compound & space group & theory & volume of the unit cell (hexagonal axes) [Å³] & number of atoms in the cell \\
\hline
Li$_{2}$SiF$_{6}$ & R3 & r²SCAN & 268.6 & 27 \\